First-principles data

PBEsol gives CsSbTe2 (R3m) (remark: doubtful) a static ε_r of 34.0.
r2SCAN shifted to the HSE06 gap gives MgV2O6 (P21) a n(0) of 2.30, a high-frequency dielectric constant of 5.31, a n(589 nm) of 2.44, a static electronic birefringence of 0.296, an optical birefringence at 589 nm of 0.387 and an Abbe number of 12.